Calculated properties

orthorhombic yttrium bismuth arsenide (Y<sub>3</sub>BiAs) in Pnma was studied in r2SCAN+rVV10, where its mean atomic volume equals 27.5 Å3/atom.